Calculated properties

Q: What does r2SCAN meta-GGA give for the neutral yttrium vacancy in monoclinic B6 Fe3 Y4 (C2/m) (4i site at (0.44, 0, 0.23), Y-rich conditions)?
A: The defect formation energy (no ionic relaxation) is 3.05 eV and the change in total magnetic moment is 0.1 μB.

Task: estimate the r²SCAN+rVV10 result for a neutral Mo vacancy in BaMo3Te3 (P63/m) (Mo-rich).
Answer: defect formation energy (no ionic relaxation) 0.77 eV and change in total magnetic moment 0.0 μB